Calculated properties

At the r2SCAN meta-GGA level, Y2Zr2N3 [C2/m] shows a vibrational entropy S_vib at T = 50 K of 6.3 J/(mol K), a vibrational entropy S_vib at T = 100 K of 33.6 J/(mol K), a vibrational entropy S_vib at T = 200 K of 98.0 J/(mol K), a vibrational entropy S_vib at T = 298 K of 151.9 J/(mol K), a vibrational entropy S_vib at T = 600 K of 261.8 J/(mol K) and a vibrational entropy S_vib at T = 1000 K of 348.6 J/(mol K).